DFT results

orthorhombic AgGa2SnSr (Imm2, No. 44) was studied in PBEsol, where its wavenumber of the lowest-lying optical phonon at the Brillouin zone centre (negative if imaginary) equals 38.55 cm^-1.
Within HSE06, cubic NbW (Fd-3m, No. 227) (-2% [001] uniaxial strain) is found to have a wavenumber of the lowest-lying optical phonon at the Brillouin zone centre (negative if imaginary) of 175.1 cm^-1.
trigonal La2SSe3Tl2 (P3m1, No. 156) (lattice fixed to that of Y2Tl2SSe3) was studied in r2SCAN, where its wavenumber of the lowest-lying optical phonon at the Brillouin zone centre (negative if imaginary) equals 38.82 cm^-1, its average high-frequency dielectric constant equals 7.560, its long-wavelength refractive index n∞ averaged over polarisation directions equals 2.750 and its birefringence (ne − no) equals 0.145.
orthorhombic Cd4SnTe5 (Immm, No. 71) was studied in r2SCAN, where its wavenumber of the lowest-lying optical phonon at the Brillouin zone centre (negative if imaginary) equals 38.26 cm^-1.
TaRu3 (P63/mmc) was studied in PBEsol, where its wavenumber of the lowest-lying optical phonon at the Brillouin zone centre (negative if imaginary) equals 50.44 cm^-1.
Within r2SCAN, MgHgGe2As4 (I-4) (+1.2% uniaxial strain along [001]) is found to have a wavenumber of the lowest-lying optical phonon at the Brillouin zone centre (negative if imaginary) of 42.53 cm^-1.
Within PBEsol, tetragonal CuFMgTe (P4/nmm, No. 129) is found to have a wavenumber of the lowest-lying optical phonon at the Brillouin zone centre (negative if imaginary) of 60.82 cm^-1.
Within PBEsol, orthorhombic CdCu2Te4Zr (Aem2, No. 39) is found to have a wavenumber of the lowest-lying optical phonon at the Brillouin zone centre (negative if imaginary) of 12.83 cm^-1.